Calculated properties

crystal & symmetry & theory & result \\
\hline
Ca$_2$Al$_3$Se$_6$ & C2/m, monoclinic & DFT (r2SCAN) & unit-cell volume (22 atoms) 509.4 Å³; volume per atom 23.15 Å³ \\
Th6RuSi2 & I4/mcm & DFT (r2SCAN) & unit-cell volume (36 atoms) 952.2 Å³; volume per atom 26.45 Å³ \\
AlB$_2$N$_3$ & Fmm2, orthorhombic & vdW-DF-cx & unit-cell volume 234.0 Å³; number of atoms in the cell 24 \\
zinc-blende ZnTe & - & DFT (r2SCAN) & unit-cell volume 228.3 Å³; number of formula units Z 4; volume per atom 28.54 Å³ \\
orthorhombic ZnSnN2 & Pna21 & hybrid DFT (HSE06) & unit-cell volume 215.2 Å³; number of atoms in the cell 16 \\
Ta8Al2SiGe & P422 & DFT (LDA) & unit-cell volume 193.1 Å³; number of formula units Z 1 \\
ordered Hg$_{0.4}$Zn$_{0.6}$Te & I$\bar{4}$m2, tetragonal & DFT-PBEsol & unit-cell volume 611.2 Å³; number of atoms in the cell 20 \\
NaAsS$_2$ & Cc, monoclinic & rev-vdW-DF2 & unit-cell volume (Z = 4) 370.2 Å³; volume per atom 23.14 Å³ \\